fluorite-type platinum dialuminide [Fm-3m], titanium incorporated on the platinum sublattice, 1 in 8 by DFT (LDA) (remark: doubtful: it includes the strain energy of another functional's geometry) -> substitution energy 4.7 eV
tetragonal SrHfO3 [I4/mcm], Ti substituting for Sr, 1 in 8 by MACE-MPA-0 (machine-learned potential) -> substitution energy 3.4 eV
Ni5As [C2/m], antimony incorporated on the arsenic sublattice, 1 in 6 by DFT-PBEsol -> substitution energy 0.5 eV
monoclinic Pt3Si, tin incorporated on the silicon sublattice, 1 in 8 by PET-MAD-S 1.6 (machine-learned potential) -> substitution energy 1.2 eV
In3S4 [I41/amd], W substituting for In (6-fold site), 1 in 12 by DFT-PBEsol -> substitution energy 0.2 eV